Simulation summary

According to r2SCAN meta-GGA, MnFe15 (space group Pm-3m, No. 221) has a phonon contribution to the entropy (T = 50 K) of 16 J/(mol K), a phonon contribution to the entropy (T = 100 K) of 94 J/(mol K), a phonon contribution to the entropy (T = 200 K) of 277 J/(mol K), a phonon contribution to the entropy (T = 298 K) of 414 J/(mol K), a phonon contribution to the entropy (T = 600 K) of 678 J/(mol K) and a phonon contribution to the entropy (T = 1000 K) of 880 J/(mol K).